Computed values

Q: What does GFN1-xTB (tight binding) give for face-centered cubic platinum?
A: The volume of the conventional unit cell (4 atoms) is 69.23 Å³.

Q: What does optB88-vdW give for YGe (F-43m)?
A: The conventional cell volume is 275.1 Å³, the number of formula units Z is 4 and the volume per atom is 34.39 Å³.

Task: estimate the optB88-vdW result for RhPt2Mg3 (P4/mmm).
Answer: conventional cell volume (Z = 1) 93.93 Å³

Q: What does PET-OMat-S (machine-learned potential) give for CaCuAl (P-62m)?
A: The cell volume V (9 atoms) is 180.4 Å³ and the volume per atom is 20.05 Å³.

Q: What does GFN1-xTB (tight binding) give for WSSe (P3m1)?
A: The volume of the unit cell (Z = 4) is 214.3 Å³ and the volume per atom is 17.86 Å³.

Task: estimate the DFT-PBEsol result for Cd2Hg3S2Se3 (Cm).
Answer: volume of the unit cell 545.1 Å³ and number of formula units Z 2

Task: estimate the r²SCAN+rVV10 result for YCuCdP2 (P21/m).
Answer: unit-cell volume (Z = 2) 190.3 Å³

Task: estimate the optB88-vdW result for PdGeS3 (C2/m).
Answer: conventional cell volume 435.8 Å³ and number of atoms in the cell 20

Task: estimate the DFT-r2SCAN result for tetragonal LiYO2.
Answer: cell volume (Z = 4) 204.3 Å³

Q: What does r²SCAN+SOC give for Ti4InSnC2 (P-6m2)?
A: The unit cell volume is 119.5 Å³ and the number of formula units Z is 1.

Q: What does PET-OMAD-S (machine-learned potential) give for ZrTaC (C2/m)?
A: The unit cell volume is 182.1 Å³, the number of atoms in the cell is 12 and the volume per atom is 15.18 Å³.

Q: What does PBE+D3(BJ) give for hafnium tetrachloride (HfCl4) (P2/c)?
A: The unit cell volume is 272.8 Å³ and the number of atoms in the cell is 10.